[DFT (r2SCAN)] hexagonal Mn4GeC2As in P-6m2, No. 187: ρλ product along the least favorable axis = 32.0 ×10⁻¹⁶ Ω m²
[DFT (r2SCAN)] tetragonal YCoC in P4/mmm, No. 123: ρλ product along the least favorable axis = 54.2 ×10⁻¹⁶ Ω m²
[DFT (r2SCAN)] hexagonal titanium monoselenide in P-6m2, No. 187: ρλ product along the least favorable axis = 99.5 ×10⁻¹⁶ Ω m²
[DFT (r2SCAN)] orthorhombic NbIrPd in Cmcm, No. 63: ρλ product along the least favorable axis = 38.2 ×10⁻¹⁶ Ω m²
[DFT (r2SCAN)] rhombohedral KZrS2 in R-3m, No. 166: ρλ product along the least favorable axis = 222 ×10⁻¹⁶ Ω m²
[DFT (r2SCAN)] tetragonal La2CoIr3Si4 in P-4m2, No. 115: ρλ product along the least favorable axis = 53.7 ×10⁻¹⁶ Ω m²
[r2SCAN+rVV10] rhombohedral Sn2TeSe in R3m, No. 160: ρλ product along the least favorable axis = 391 ×10⁻¹⁶ Ω m²
[DFT (r2SCAN)] rhombohedral La3Pt8Cu in R3m, No. 160: ρλ product along the least favorable axis = 21.1 ×10⁻¹⁶ Ω m²
[DFT (r2SCAN)] triclinic Ba2Ni2Zn7 in P-1, No. 2: ρλ product along the least favorable axis = 43.6 ×10⁻¹⁶ Ω m²
[DFT (r2SCAN)] tetragonal MnPd2Zn in I4/mmm, No. 139: ρλ product along the least favorable axis = 28.5 ×10⁻¹⁶ Ω m²
[DFT (r2SCAN)] hexagonal Ti2PdC in P6_3/mmc, No. 194: ρλ product along the least favorable axis = 12.3 ×10⁻¹⁶ Ω m²
[DFT (r2SCAN)] tetragonal Mn2Fe5AlB2 in P4/mbm, No. 127: ρλ product along the least favorable axis = 63.9 ×10⁻¹⁶ Ω m², spin polarization P of the electric current = 100 %
[r2SCAN+rVV10] Ag5PTe2Se4 in Amm2: ρλ product along the least favorable axis = 319 ×10⁻¹⁶ Ω m²
[DFT (r2SCAN)] V3Mo8 in C2/m: ρλ product along the least favorable axis = 9.00 ×10⁻¹⁶ Ω m²
[DFT (r2SCAN)] tetragonal MgW2Rh9 in P4/mmm, No. 123: ρλ product along the least favorable axis = 15.0 ×10⁻¹⁶ Ω m²
[DFT (r2SCAN)] ScTiPt2 in Pmma: ρλ product along the least favorable axis = 22.8 ×10⁻¹⁶ Ω m²